At the GGA-PBEsol level, Nb5CrMn4 (P4/mmm) (-1.5% biaxial strain in the (001) plane) shows an out-of-plane strain normal to (001) of 0.979 %.

According to r2SCAN meta-GGA, Nb8Ag intermetallic (I4/mmm, no. 139) (under biaxial strain of -1% in the (001) plane) has an out-of-plane strain normal to (001) of 1.074 %.

According to HSE06 hybrid DFT, CdZn3O4 (P-4m2) (-2.25% biaxial strain in the (001) plane) has an out-of-plane strain normal to (001) of 3.272 %.